{"compound": "YCdGe", "space_group": "P6_3/mmc", "method": "PBEsol", "cell volume (Z = 2) [Å³]": 128.5}
{"compound": "RbCuBeTe2", "space_group": "I-4m2", "method": "r²SCAN+rVV10", "volume of the conventional unit cell [Å³]": 259.4, "number of formula units Z": 2, "volume per atom [Å³]": 25.94}
{"compound": "Mn3Al", "space_group": "Fm-3m", "method": "LDA", "remark": "not the ground state; doubtful", "cell volume [Å³]": 173.1, "number of formula units Z": 4}
{"compound": "ordered Ge0.75Sn0.25", "space_group": "P-6m2", "method": "PBE", "unit-cell volume (8 atoms) [Å³]": 215.4, "volume per atom [Å³]": 26.93}
{"compound": "Ti2PtPdSi2", "space_group": "Pmn21", "method": "PBE", "volume of the conventional unit cell [Å³]": 179.3, "number of formula units Z": 2}
{"compound": "LiMnVO5", "space_group": "P-6", "method": "r²SCAN+U", "unit cell volume (Z = 2) [Å³]": 201.9}
{"compound": "CsGaH4", "space_group": "F-43m", "method": "PBEsol", "cell volume V [Å³]": 456.1, "number of formula units Z": 4, "volume per atom [Å³]": 19.00}
{"compound": "MgCd4S2Se3", "space_group": "Imm2", "method": "r2SCAN", "conventional cell volume [Å³]": 537.1, "number of formula units Z": 2, "volume per atom [Å³]": 26.85}
{"compound": "Sr4As2ClBr", "space_group": "P1", "method": "r2SCAN", "unit-cell volume [Å³]": 775.6, "number of atoms in the cell": 24, "volume per atom [Å³]": 32.32}
{"compound": "Fe2O2(TeO3)", "space_group": "P-1", "method": "r²SCAN+U", "cell volume (Z = 2) [Å³]": 213.0, "volume per atom [Å³]": 13.31}
{"compound": "Ga4Al3N7", "space_group": "R3m", "method": "PBEsol", "unit cell volume (hexagonal axes) [Å³]": 461.4, "number of formula units Z": 3, "volume per atom [Å³]": 10.99}
{"compound": "W4Se7Te", "space_group": "P3m1", "method": "GFN1-xTB (tight binding)", "volume of the conventional unit cell [Å³]": 226.2, "number of formula units Z": 1}
{"compound": "Cs3Au3P2", "space_group": "R-3m", "method": "PBEsol+D3", "unit cell volume (hexagonal axes, 24 atoms) [Å³]": 706.0}
{"compound": "NbRh2Zn", "space_group": "Fmmm", "method": "PET-MAD-S 1.6 (machine-learned potential)", "remark": "doubtful: it relaxed to a cell whose proportions differ from the given one's by over 8%", "volume of the conventional unit cell (Z = 4) [Å³]": 235.3, "volume per atom [Å³]": 14.70}
{"compound": "In3GaP4", "space_group": "Cmmm", "method": "PBEsol", "volume of the unit cell [Å³]": 310.2, "number of formula units Z": 2}
{"compound": "NiFe", "space_group": "R-3m", "method": "SevenNet-l3i5 (machine-learned potential)", "cell volume V (hexagonal axes, Z = 6) [Å³]": 127.3}